First-principles data

Bi2MnO4 (P4/ncc)
functional: r2SCAN+U
cell volume V (28 atoms): 453.6 Å³

Al1 O4 Os1 (P2/c, monoclinic)
functional: DFT (r2SCAN)
unit cell volume: 116.8 Å³
number of atoms in the cell: 12

Co13 Pt3 (R3m, rhombohedral)
functional: DFT (r2SCAN)
unit cell volume (hexagonal axes): 564.5 Å³
number of formula units Z: 3

half-Heusler NbFeSb
functional: DFT-PBEsol
volume of the conventional unit cell (Z = 4): 204.1 Å³

Si(OH)2F2 (P21/c)
functional: r2SCAN+rVV10
unit cell volume (28 atoms): 220.1 Å³

Mg1 Pd1 Zr1 (P6̄2m, hexagonal)
functional: DFT-PBEsol
unit cell volume (9 atoms): 166.7 Å³

Au1 Ta2 W1 (Ama2, orthorhombic)
functional: DFT-PBEsol
volume of the unit cell (16 atoms): 269.0 Å³

CaCuP2O7 (P21/c)
functional: DFT (r2SCAN)
unit cell volume (44 atoms): 517.9 Å³

Bi1 Ga1 Te2 (P1̄, triclinic)
functional: DFT (r2SCAN)
volume of the unit cell: 249.5 Å³
number of atoms in the cell: 8
volume per atom: 31.19 Å³

Al1 As5 In4 (R3m, rhombohedral)
functional: PET-OMAD-S (machine-learned potential)
unit cell volume (hexagonal axes, 30 atoms): 814.5 Å³
volume per atom: 27.15 Å³

Ga2 Np1 (Fd3̄m, cubic)
functional: DFT (LDA)
unit cell volume (24 atoms): 421.9 Å³

hcp Mg (P63/mmc)
functional: r2SCAN+rVV10
volume of the unit cell: 44.67 Å³
number of atoms in the cell: 2

KMoO3 (Pm-3m)
functional: r2SCANh
unit cell volume (Z = 1): 59.40 Å³

Ba1 Ga1 Sb3 Sn1 (P2₁/m, monoclinic)
functional: GAM
unit cell volume: 458.5 Å³
number of atoms in the cell: 12

Ge1 Hf3 Si2 Zr3 (P6̄2m, hexagonal)
functional: PET-MAD-S 1.6 (machine-learned potential)
cell volume V: 176.1 Å³
number of atoms in the cell: 9

In (I4/mmm, tetragonal)
functional: revTPSS
unit-cell volume: 50.22 Å³
number of atoms in the cell: 2

Al2 In1 N3 (Imm2, orthorhombic)
functional: TM
conventional cell volume (12 atoms): 142.7 Å³
volume per atom: 11.89 Å³

La3N2Cl3 (Cmmm)
functional: r2SCAN+rVV10
unit cell volume (32 atoms): 768.6 Å³

F6 Fr1 Hf1 Rb1 (F4̄3m, cubic)
functional: DFT (r2SCAN)
unit cell volume: 770.4 Å³
number of atoms in the cell: 36

S6 Se4 Sn3 Zr2 (P3m1, trigonal)
functional: vdW-DF2
cell volume: 402.9 Å³
number of formula units Z: 1
volume per atom: 26.86 Å³

Ba4BiSe2 (I41/amd)
functional: r2SCAN+rVV10
unit-cell volume: 1168 Å³
number of atoms in the cell: 28
volume per atom: 41.73 Å³

Au9 Ca3 Sb2 (Immm, orthorhombic)
functional: DFT (r2SCAN)
volume of the unit cell: 616.3 Å³
number of atoms in the cell: 28

Mg2La3In (P4/mmm)
functional: DFT (r2SCAN)
cell volume (6 atoms): 188.6 Å³

Zr8O3N2 (R-3m)
functional: DFT (r2SCAN)
unit cell volume (hexagonal axes): 575.6 Å³
number of atoms in the cell: 39
volume per atom: 14.76 Å³